When InGe (space group P4/mmm) is calculated with GGA-PBEsol, the conventional cell volume (Z = 1) is 43.27 Å³. We ran PET-OMAD-S (machine-learned potential) on Ag₅Ga₃ (space group C2/m, monoclinic) and found that its cell volume V (16 atoms) is 263.1 Å³.